r²SCAN+rVV10 run on Ba3Al2Te6 in No. 15 finished: average Bader volume per Ba atom = 30.0 Å³, average Bader volume per Al atom = 7.9 Å³, average Bader volume per Te atom = 49.9 Å³
r²SCAN+rVV10 run on LaY3Te6 in No. 11 finished: average Bader volume per La atom = 23.3 Å³, average Bader volume per Y atom = 16.6 Å³, average Bader volume per Te atom = 43.3 Å³
r2SCAN run on NaAsTeO6 in No. 163 finished: average Bader volume per Na atom = 8.6 Å³, average Bader volume per As atom = 6.0 Å³, average Bader volume per Te atom = 8.7 Å³, average Bader volume per O atom = 14.7 Å³
r2SCAN run on SrLa3Rh4O12 in No. 6 finished: average Bader volume per Sr atom = 15.2 Å³, average Bader volume per La atom = 17.1 Å³, average Bader volume per Rh atom = 11.5 Å³, average Bader volume per O atom = 11.4 Å³
r2SCAN run on SrAu2P4 in No. 70 finished: average Bader volume per Sr atom = 19.9 Å³, average Bader volume per Au atom = 27.1 Å³, average Bader volume per P atom = 20.5 Å³
r2SCAN run on SrCu2Ga in No. 194 finished: average Bader volume per Sr atom = 21.5 Å³, average Bader volume per Cu atom = 19.3 Å³, average Bader volume per Ga atom = 22.8 Å³
r2SCAN run on La4Ru2In5 in No. 10 finished: average Bader volume per La atom = 23.7 Å³, average Bader volume per Ru atom = 23.7 Å³, average Bader volume per In atom = 31.6 Å³
r2SCAN run on Ca2Ni6As5 in No. 139 finished: average Bader volume per Ca atom = 13.0 Å³, average Bader volume per Ni atom = 12.9 Å³, average Bader volume per As atom = 19.8 Å³